{"formula": "monoclinic Bi2MgRuO6", "sg": "P21/c", "xc": "r²SCAN", "field gradient Vzz (Bi) [×10²¹ V/m²]": -23.2, "field gradient's asymmetry (Bi)": 0.29, "quadrupole coupling size (Bi) [MHz]": 236, "highest NQR line (Bi) [MHz]": 39.1, "field gradient Vzz (Mg) [×10²¹ V/m²]": 0.99, "field gradient's asymmetry (Mg)": 0.56}
{"formula": "Y3ZrRh4", "sg": "P4/mmm", "xc": "PET-OMAD-S (machine-learned potential)", "elastic constant C44 [GPa]": 39.18, "Poisson's ratio (Hill average)": 0.366, "longitudinal speed of sound in a polycrystal [km/s]": 4.446, "transverse speed of sound in a polycrystal [km/s]": 2.044, "elastic Debye temperature [K]": 257.8}
{"formula": "orthorhombic Sc8Zr", "sg": "Fmm2", "xc": "r²SCAN", "mean Bader basin volume (Sc) [Å³]": 21.5, "mean Bader basin volume (Zr) [Å³]": 48.9}
{"formula": "cubic Laves phase ZrIr2", "xc": "r²SCAN", "unscreened plasma energy of free electrons [eV]": 4.86, "lowest plasmon [eV]": 15.75, "plasmonic quality −ε1/ε2 at 633 nm": 0.05, "sunlight absorbed by an opaque piece [%]": 34, "daylight through a 10 nm film [%]": 9, "mean interband ε2 from 800 to 2500 nm": 43}
{"formula": "orthorhombic Ru3PtAl4", "sg": "Pmmm", "xc": "r²SCAN", "volume [Å³ per atom]": 13}
{"formula": "orthorhombic Y2Cu3Ga", "sg": "Fmmm", "xc": "r²SCAN", "plasma frequency [eV]": 4.10, "rms Fermi velocity [×10⁵ m/s]": 4.34, "resistivity times mean free path [×10⁻¹⁶ Ω m²]": 14.0, "lowest plasma frequency [eV]": 3.67, "highest plasma frequency [eV]": 4.49, "resistivity times mean free path along best axis [×10⁻¹⁶ Ω m²]": 12.8}
{"formula": "P-3m1 Pr2O2S(01-11) on R-3m MgCN2(01-12)", "xc": "r²SCAN+rVV10", "work of separation [J/m²]": 0.68, "shortest distance across [Å]": 2.02, "interface dipole [eV]": 0.35}
{"formula": "Cd5V3O(PO4)6", "sg": "C2/c", "xc": "r²SCAN+U", "hole mass (along b) [m_e]": 10}
{"formula": "orthorhombic Ti5Ge4", "sg": "Pnma", "xc": "r²SCAN", "rms displacement along one axis at 298 K (Ti) [Å]": 0.069, "rms displacement along one axis at 298 K (Ge) [Å]": 0.069}
{"formula": "Na5CuI4", "sg": "I4/mmm", "case": "temperature: 300, bands: hse06, carriers: holes, doping: 19", "xc": "phonons at Γ and the response to a field (r²SCAN+rVV10)", "static permittivity, as AMSET was given it": 9.4, "polar phonon's effective energy [meV]": 15}
{"formula": "Fr2NaPuAt6", "sg": "Fm-3m", "xc": "r²SCAN+rVV10", "sizes of spin moments (with spin-orbit coupling, Pu) [μB]": 4.82, "net spin moment (with spin-orbit coupling) [μB per formula unit]": 4.91}
{"formula": "monoclinic AgTeO3", "sg": "P21/c", "xc": "r²SCAN shifted to the HSE06 gap", "refractive index at 589 nm (along a)": 2.09, "refractive index at 589 nm (along c)": 2.20, "refractive index at 589 nm (along b)": 2.21}
{"formula": "orthorhombic CsMg2Zn2P3", "sg": "Pmmm", "xc": "r²SCAN", "elastic constant (C44) [GPa]": 13.6, "elastic constant (C55) [GPa]": 19.2, "elastic constant (C66) [GPa]": 32.5}
{"formula": "Li2GeF6", "sg": "P321", "xc": "r²SCAN+rVV10", "density [g/cm³]": 3.68, "energy above competing phases [meV/atom]": -73, "cohesive energy [eV/atom]": 4.40}
{"formula": "triclinic C17H14Cu2I2NP", "sg": "P-1", "xc": "r²SCAN+rVV10 shifted to the HSE06 gap", "refractive index at 589 nm (at 42° from c)": 1.96, "refractive index at 589 nm (at 23° from b)": 2.04, "refractive index at 589 nm (at 47° from a)": 2.06}
{"formula": "rhombohedral Na3Sc3PuS8", "sg": "R-3m", "xc": "r²SCAN", "net moment [μB per atom]": 0.3}